Formula; Space group; Method; Isochoric heat capacity (50 K) [J/(mol K)]; Isochoric heat capacity (100 K) [J/(mol K)]; Isochoric heat capacity (200 K) [J/(mol K)]; Isochoric heat capacity (298 K) [J/(mol K)]; Isochoric heat capacity (600 K) [J/(mol K)]; Isochoric heat capacity (1000 K) [J/(mol K)]
orthorhombic KInF4; #62; r2SCAN; 38.4; 79.8; 117.0; 132.0; 144.6; 147.6
trigonal Er2O2Se; #164; r2SCAN; 26.0; 59.0; 92.5; 107.0; 119.5; 123.0
trigonal Sc2In4O9; #165; r2SCAN; 38; 114; 236; 296; 351; 366
KYbSiS4; P21; r2SCAN; 50.4; 98.0; 139.3; 155.4; 168.7; 172.2
cubic Y2Ni2O7; #227; r2SCAN+U; 20; 65; 152; 201; 252; 266
orthorhombic C2H3N; #36; r2SCAN+rVV10; 18.0; 36.6; 54.6; 65.4; 92.4; 114.0
orthorhombic PdP2O6; #53; r2SCAN; 22.5; 53.1; 104.4; 138.6; 189.9; 209.7
beta-ReCl4; -; r2SCAN+rVV10; 35.5; 71.0; 103.0; 113.5; 122.0; 123.5
monoclinic BaSiP2; #15; r2SCAN+rVV10; 26.4; 50.0; 76.0; 86.8; 96.0; 98.4
monoclinic Li3TaO4; #13; r2SCAN; 13.6; 49.6; 115.2; 149.6; 184.0; 193.6
orthorhombic K4BaSi3O9; #40; r2SCAN; 88; 177; 267; 316; 382; 408
orthorhombic Cd4Te3Se; #25; r2SCAN+rVV10; 101.6; 160.0; 188.0; 194.4; 198.4; 199.2